Simulation summary

Task: estimate the DFT (r2SCAN) result for Ti3Ni4Zn (space group R-3m).
Answer: shear modulus G 54.4 GPa, Young's modulus 147 GPa, Poisson ratio (ν) 0.36, density 7.13 g/cc, bulk modulus (K) 171 GPa and universal elastic anisotropy (A_U) 0.42

Q: What does DFT (r2SCAN) give for In2TiO5 (indium titanate) (space group Cmcm) (temperature: 300 K)?
A: The lattice thermal conductivity along the a axis within a single 100 nm grain is 3.8 W/(m K), the intragrain lattice thermal conductivity along b for a grain size of 100 nm is 2.6 W/(m K) and the lattice contribution to the thermal conductivity along c within one grain of size 100 nm is 4.0 W/(m K).

Task: estimate the DFT (r2SCAN) result for Mg2Ag7Al2 (space group Imm2).
Answer: mean Bader basin volume V_Bader of Mg 6.0 Å^3, mean Bader basin volume V_Bader of Ag 22.2 Å^3 and mean Bader basin volume V_Bader of Al 11.9 Å^3

Q: What does HLE17 give for Ge substituting for As (site 3 of 3) in InGa7P2As6 (space group Cmm2) (1 in 12)?
A: The computed largest energy gap near the Fermi level is 0.555 eV and the computed energy separation between the highest filled and lowest empty states is 0.000 eV.

Q: What does DFT (PBEsol) give for Pb2SSe (space group R-3m)?
A: The relative total energy (Pmn21 phase taken as zero) is -8.05 meV per atom.

Task: estimate the DFT (r2SCAN) result for Sr2MgGa (space group Fm-3m).
Answer: intensity reflection coefficient at 450 nm 66 %, intensity reflection coefficient at 550 nm 65 %, intensity reflection coefficient at 633 nm 61 % and intensity reflection coefficient at 650 nm 61 %

Task: estimate the DFT (r2SCAN) result for KAlSbH (space group R3m).
Answer: V/N 26.2 A^3/atom

Task: estimate the SOGGA result for W2Mo2Te5Se3 (space group Pm).
Answer: hole effective mass (harmonic mean over directions) 1.475 m_0